Calculations on Co2PdSiO4 (Fmm2, #42) with r2SCAN+rVV10 yield a maximum spin magnetic moment on a single atom of 2.540 Bohr magnetons. With PBEsol+SOC, we obtain for ZnMnO3 (R-3) a maximum spin magnetic moment on a single atom of 2.736 Bohr magnetons and a magnitude of the largest atomic orbital magnetic moment of 0.020 Bohr magnetons.